DFT results

- monoclinic PdCo [C2/m, #12]: r²SCAN (remark: another spin order may be lower) total magnetic moment 2.32 μB/formula unit
- rhombohedral In4Au8YCe3 [R-3m, #166]: r²SCAN (remark: the magnetic order is undecided) total magnetic moment 0.00 μB/formula unit
- rhombohedral NaHS [R3m, #160]: r2SCAN+rVV10 total magnetic moment 0.00 μB/formula unit
- cubic PtBa2LiO6 [Fm-3m, #225]: r²SCAN total magnetic moment 0.00 μB/formula unit